Computed values

| Formula | Space group | Case | Method | Average nearest-neighbor distance ⟨d_NN⟩ [angstrom] | Slab thickness between the outermost nuclei [angstrom] | Closest atom–atom distance [angstrom] |
|---|---|---|---|---|---|---|
| Pt3Cu2 | No. 83 | (110) facet, 4.3 Å film | DFT (r2SCAN) | 2.553 | 3.336 | 2.509 |